First-principles data

Al2 Na4 Nb1 O10 Ta1 (Pm, no. 6)
functional: r2SCAN
electronic permittivity by r2SCAN: 3.66

Ga2 P1 Se1 (P3m1, no. 156)
functional: r2SCAN
electronic permittivity by r2SCAN: 8.40

Na2 Se3 Sn1 (P21/c, no. 14)
functional: r2SCAN
electronic permittivity by r2SCAN: 5.13

Al1 As1 O4 (I-4, no. 82)
functional: r2SCAN
electronic permittivity by r2SCAN: 2.30

Ba1 Cu2 Se1 Te1 (Pnma, no. 62)
functional: r2SCAN
electronic permittivity by r2SCAN: 9.81

Cd1 Cu1 Ga1 S3 (C2221, no. 20)
functional: r2SCAN
electronic permittivity by r2SCAN: 6.92

Bi1 F16 La2 Rb4 Sb1 (P1, no. 1)
functional: r2SCAN
electronic permittivity by r2SCAN: 2.48

Ca1 O4 S1 (P-3, no. 147)
functional: r2SCAN
electronic permittivity by r2SCAN: 2.17
experimental value: Ca1 O4 S1 (anhydrite, Cmcm): electronic permittivity = 2.5 (polycrystal, optical frequencies)

LiCN5H2 (P21/c, no. 14)
functional: r2SCAN
electronic permittivity by r2SCAN: 2.70

O12 Sc4 Zr3 (P-1, no. 2)
functional: r2SCAN
electronic permittivity by r2SCAN: 4.60